{"compound": "YAgMgF₆", "space_group": "P4₂nm", "method": "r²SCAN", "calculated density [g/cm³]": 4.24}
{"compound": "Ba2Si5N8", "space_group": "Pmn21", "method": "r²SCAN", "calculated density [g/cm³]": 4.63, "E_hull (compound itself excluded from the hull) [meV per atom]": -18, "atomisation energy per atom [eV per atom]": 5.75}
{"compound": "lithium iron(III) pyrophosphate (LiFeP₂O₇)", "space_group": "P2₁", "method": "r2SCAN+U", "calculated density [g/cm³]": 3.04, "E_hull (compound itself excluded from the hull) [meV per atom]": -26}
{"compound": "glassy (HfO₂)₀.₅₉₁(Al₂O₃)₀.₁₃₆(ZrO₂)₀.₂₇₃", "method": "r2SCAN+rVV10", "remark": "a learned potential made the glass", "mass density (ρ) [g/cm³]": 7.250, "E-modulus [GPa]": 152.301, "average number of nearest neighbors per cation": 6.024, "average distance between bonded atoms [angstrom]": 2.060, "formation energy E_f [eV per atom]": -3.584}
{"compound": "Pt₃P₂", "space_group": "Cm", "system": "no spin", "method": "r²SCAN", "calculated density [g/cm³]": 12.88, "atomisation energy per atom [eV per atom]": 5.22, "total density of states (TDOS) at EF [per eV per atom]": 0.357}
{"compound": "Au2InSn2Si3", "space_group": "Pmma", "method": "r²SCAN", "calculated density [g/cm³]": 7.43, "E_hull (compound itself excluded from the hull) [meV per atom]": 189, "atomisation energy per atom [eV per atom]": 3.64, "total density of states (TDOS) at EF [per eV per atom]": 0.25}
{"compound": "glassy Sb₃₀Te₂₄Se₄₆", "method": "r2SCAN+rVV10", "remark": "a learned potential made the glass", "mass density (ρ) [g/cm³]": 5.36}
{"compound": "Fe₃NiPbSb₁₂", "space_group": "R3̄", "method": "r²SCAN", "calculated density [g/cm³]": 7.96, "E_hull (compound itself excluded from the hull) [meV per atom]": 61, "atomisation energy per atom [eV per atom]": 3.04, "total density of states (TDOS) at EF [per eV per atom]": 0.36}
{"compound": "Mg3NbO5", "space_group": "P1", "method": "r²SCAN", "calculated density [g/cm³]": 4.37, "E_hull (compound itself excluded from the hull) [meV per atom]": 53, "atomisation energy per atom [eV per atom]": 5.75}
{"compound": "MoO3", "space_group": "Ama2", "method": "r²SCAN", "calculated density [g/cm³]": 3.77, "E_hull (compound itself excluded from the hull) [meV per atom]": 67, "atomisation energy per atom [eV per atom]": 5.54, "experimental value": "MoO3 (Pnma): density 4.632 g/cm³; MoO3 (orthorhombic, Pnma): cohesive energy 2136 kJ/mol (atomization energy at 0 K)"}
{"compound": "glassy (SiO₂)₀.₆₈₃(La₂O₃)₀.₁₈₃(MgO)₀.₀₉₈(K₂O)₀.₀₃₇", "method": "r2SCAN+rVV10", "remark": "a learned potential made the glass", "mass density (ρ) [g/cm³]": 3.81}
{"compound": "Na2Au3Si4O8", "space_group": "P6/mmm", "method": "r²SCAN", "calculated density [g/cm³]": 4.95, "E_hull (compound itself excluded from the hull) [meV per atom]": 107, "atomisation energy per atom [eV per atom]": 5.32, "total density of states (TDOS) at EF [per eV per atom]": 0.11}
{"compound": "KSrSiTe₃", "space_group": "P2₁/c", "method": "r²SCAN", "calculated density [g/cm³]": 3.92, "E_hull (compound itself excluded from the hull) [meV per atom]": 7, "atomisation energy per atom [eV per atom]": 3.46}
{"compound": "LaCo₂Ge₂", "space_group": "I4/mmm", "method": "r²SCAN", "calculated density [g/cm³]": 7.70, "E_hull (compound itself excluded from the hull) [meV per atom]": -12, "atomisation energy per atom [eV per atom]": 4.77, "total density of states (TDOS) at EF [per eV per atom]": 0.64}
{"compound": "SrMgIn2", "space_group": "Pnma", "method": "r2SCAN+rVV10", "calculated density [g/cm³]": 5.16, "E_hull (compound itself excluded from the hull) [meV per atom]": 20, "atomisation energy per atom [eV per atom]": 2.71, "total density of states (TDOS) at EF [per eV per atom]": 0.31}
{"compound": "LaHfO", "space_group": "P-3", "method": "r²SCAN", "calculated density [g/cm³]": 9.31, "E_hull (compound itself excluded from the hull) [meV per atom]": 101, "atomisation energy per atom [eV per atom]": 6.32, "total density of states (TDOS) at EF [per eV per atom]": 0.42}
{"compound": "Ti₂VMo₂", "space_group": "I4mm", "method": "r²SCAN", "calculated density [g/cm³]": 7.24, "atomisation energy per atom [eV per atom]": 5.10, "total density of states (TDOS) at EF [per eV per atom]": 1.186}
{"compound": "Y2NiIn8", "space_group": "P4/mmm", "method": "r²SCAN", "calculated density [g/cm³]": 7.57, "E_hull (compound itself excluded from the hull) [meV per atom]": -2, "atomisation energy per atom [eV per atom]": 3.36, "total density of states (TDOS) at EF [per eV per atom]": 0.38}
{"compound": "melt-quenched amorphous Co₈₄Zr₁₆", "method": "r²SCAN", "remark": "a learned potential made the glass; some cells are partly ordered", "mass density (ρ) [g/cm³]": 8.43}
{"compound": "Sc2WFe5B2", "space_group": "P4/mbm", "method": "r²SCAN", "calculated density [g/cm³]": 7.80}
{"compound": "CaAs₂O₆", "space_group": "P3̄1m", "method": "r²SCAN", "calculated density [g/cm³]": 4.59, "E_hull (compound itself excluded from the hull) [meV per atom]": -73, "atomisation energy per atom [eV per atom]": 4.70}
{"compound": "half-Heusler lithium zinc arsenide", "method": "GGA-PBEsol", "calculated density [g/cm³]": 4.805, "mean NN distance [angstrom]": 2.547, "lattice constant a [angstrom]": 5.882, "avg. NN distance at the As site (8 neighbors) [angstrom]": 2.547, "experimental value": "density 4.58 g/cm³ (zincblende), a = 5.94 Å (C1)"}
{"compound": "YAc₃Be₄O₁₀", "space_group": "P1", "method": "r²SCAN", "calculated density [g/cm³]": 7.56, "E_hull (compound itself excluded from the hull) [meV per atom]": 43, "atomisation energy per atom [eV per atom]": 6.56}
{"compound": "Bi", "space_group": "I4/mcm", "method": "r2SCAN+rVV10", "calculated density [g/cm³]": 10.85, "E_hull (compound itself excluded from the hull) [meV per atom]": 116, "atomisation energy per atom [eV per atom]": 2.41, "total density of states (TDOS) at EF [per eV per atom]": 0.52, "experimental value": "Bi (R-3m): cohesive energy 2.15 eV per atom (0 K); Bi (phase not stated): density 9.8 g/cm³ (solid phase)"}
{"compound": "ordered ZnS₀.₅Se₀.₂₅Te₀.₂₅", "space_group": "C2/m", "method": "r²SCAN", "calculated density [g/cm³]": 5.829, "mean NN distance [angstrom]": 2.527, "lattice constant a [angstrom]": 12.50, "unit cell dimension b [angstrom]": 3.676, "lattice parameter c [angstrom]": 6.682, "lattice angle β of the conventional cell [°]": 99.08}
{"compound": "BaHgO₂", "space_group": "R3̄m", "method": "r²SCAN", "calculated density [g/cm³]": 6.44, "E_hull (compound itself excluded from the hull) [meV per atom]": -173, "atomisation energy per atom [eV per atom]": 3.81}
{"compound": "K2WO4", "space_group": "C2/m", "method": "r²SCAN", "calculated density [g/cm³]": 4.24, "E_hull (compound itself excluded from the hull) [meV per atom]": -105, "atomisation energy per atom [eV per atom]": 5.38, "experimental value": "density 4.208 g/cm³ (monoclinic)"}
{"compound": "Ru₂Al₄Si", "space_group": "Pnma", "method": "r²SCAN", "calculated density [g/cm³]": 5.26, "E_hull (compound itself excluded from the hull) [meV per atom]": 106, "atomisation energy per atom [eV per atom]": 5.07, "total density of states (TDOS) at EF [per eV per atom]": 0.33}
{"compound": "melt-quenched amorphous Co₅₄Ni₃₅Zr₁₁", "method": "r²SCAN", "remark": "a learned potential made the glass", "mass density (ρ) [g/cm³]": 8.606, "mean number of nearest neighbours": 12.3, "average distance between bonded atoms [angstrom]": 2.563, "formation energy E_f [eV per atom]": -0.0231}
{"compound": "glassy Ge₁₅Te₃₅Se₅₀", "method": "r2SCAN+rVV10", "remark": "a learned potential made the glass", "mass density (ρ) [g/cm³]": 4.80}
{"compound": "Fe₄Pd₅", "space_group": "I4/mmm", "method": "r²SCAN", "calculated density [g/cm³]": 10.02, "E_hull (compound itself excluded from the hull) [meV per atom]": 44, "atomisation energy per atom [eV per atom]": 4.44, "total density of states (TDOS) at EF [per eV per atom]": 0.89}
{"compound": "Ba₂LaF₈", "space_group": "Immm", "method": "r²SCAN", "calculated density [g/cm³]": 5.54}